Simulation summary

1. EuB4O7 (Pmn21), at 600 K: r2SCAN meta-GGA κ<sub>lat</sub> (a axis) 5.7 W/(m·K), lattice thermal conductivity κ<sub>l</sub> in the b direction 7.4 W/(m·K), κ<sub>L</sub>,c 7.2 W/(m·K)
2. Ir<sub>3</sub>In (Pm-3m): DFT (PBEsol) frequency of the lowest Γ-point optical mode (negative values denote imaginary frequencies) 99.09 cm⁻¹
3. CdNiSnSe<sub>4</sub> (I-4), in the CdZnSnSe<sub>4</sub> lattice: DFT (PBEsol) frequency of the lowest Γ-point optical mode (negative values denote imaginary frequencies) 51.81 cm⁻¹
4. Ni9Sn2Ge (P4/mmm): r2SCAN meta-GGA V<sub>zz</sub>(Sn) 1.02 ×10²¹ V/m², Sn-site field-gradient asymmetry parameter 0.00, V<sub>zz</sub>(Ge) -1.10 ×10²¹ V/m², Ge-site field-gradient asymmetry parameter 0.00, modulus of the germanium nuclear quadrupole coupling e²Qq/h 5.22 MHz, maximum germanium nuclear quadrupole resonance (NQR) frequency 0.870 MHz
5. Li3OI (Pm-3m): HSE06 hybrid DFT computed energy gap 5.35 eV
6. L10 NiPt, La as a dilute alloying solute: r2SCAN meta-GGA (remark: it replaces Ni) solution energy referenced to the solute chemical potential at saturation 3.96 eV, ΔV on adding the solute 20.3 Å³ per solute atom
7. Sr<sub>5</sub>Bi<sub>2</sub>O<sub>2</sub> (P4/mmm), temperature: 300: HSE06 hybrid DFT largest eigenvalue of the κ<sub>l</sub> tensor at 300 K (HSE06 + BTE) 2.05 W/(m·K), isotropic average of κ<sub>l</sub> at 300 K in the absence of isotopic disorder (HSE06 Boltzmann transport calculation) 1.97 W/(m·K), 4-phonon scattering normalised by total scattering for heat-transporting modes at 300 K (phonon Boltzmann equation, HSE06 hybrid DFT) 10.0 %, thermal-conductivity-weighted median phonon mean free path at 300 K from HSE06 BTE calculations 11.1 nm, lattice thermal conductivity κ<sub>a</sub> at 300 K (Boltzmann transport, HSE06 hybrid functional) 2.05 W/(m·K), HSE06 phonon thermal conductivity in the b direction at 300 K from Boltzmann transport theory 2.05 W/(m·K)
8. TmIn<sub>3</sub>(100) [Pm-3m] on top of LiAlGe(110) [F-43m]: r2SCAN+rVV10 shortest interatomic distance across the interface 2.75 Å, potential step due to the interface dipole -0.0267 eV
9. Pd<sub>2</sub>AgAu (P4/mmm): r2SCAN meta-GGA ρλ product along the least favorable axis 11.2 ×10⁻¹⁶ Ω m²
10. InMo<sub>4</sub>O<sub>6</sub> (P4/mbm): r2SCAN+U V<sub>zz</sub>(In) -11.6 ×10²¹ V/m², In-site field-gradient asymmetry parameter 0.08, modulus of the indium nuclear quadrupole coupling e²Qq/h 217 MHz, maximum indium nuclear quadrupole resonance (NQR) frequency 36.1 MHz
11. SrNi<sub>10</sub>P<sub>6</sub> (Pnma): r2SCAN meta-GGA unscreened Drude plasma frequency ħω_p 1.62 eV, lowest unscreened intraband plasma energy over electric-field directions 1.32 eV, energy of the lowest-lying plasmon 18.93 eV, negative of the ratio of the real to the imaginary part of the permittivity at 633 nm 0.25, percentage of solar radiation absorbed by an opaque slab 42 %, visible transmittance T<sub>vis</sub> at a film thickness of 10 nm 29 %
12. FeRh<sub>2</sub>Zn (Fm-3m): r2SCAN meta-GGA ħω_p 5.10 eV, r.m.s. Fermi speed 5.90 ×10⁵ m/s, product of resistivity and mean free path 13.5 ×10⁻¹⁶ Ω m², transport spin polarization 60 %
13. Ca<sub>3</sub>SnO(110) [Pm-3m] on top of GaSe(0001) [P6<sub>3</sub>/mmc]: r2SCAN+rVV10 with HSE06 band edges valence band offset E<sub>v</sub>(Ca<sub>3</sub>SnO) − E<sub>v</sub>(GaSe) 1.92 eV, conduction band offset E<sub>c</sub>(Ca<sub>3</sub>SnO) − E<sub>c</sub>(GaSe) 0.36 eV
14. Y<sub>5</sub>Sb<sub>3</sub> (P6<sub>3</sub>/mcm): r2SCAN+rVV10 total spin magnetic moment with spin-orbit coupling 1.33 μB per formula unit
15. PbSe(111) [Fm-3m] covered by Au(111) [Fm-3m]: r2SCAN+rVV10 with HSE06 band edges (remark: this method failed a lab check: a barrier's change between two metals on one substrate) Φ<sub>Bp</sub> -0.00214 eV
16. PdAs (P6<sub>3</sub>/mmc): r2SCAN meta-GGA Pd 4d partial density of states at the Fermi level per eV per Pd atom 0.27, As 4s partial density of states at the Fermi level per eV per As atom 0.081, As 4p partial density of states at the Fermi level per eV per As atom 0.46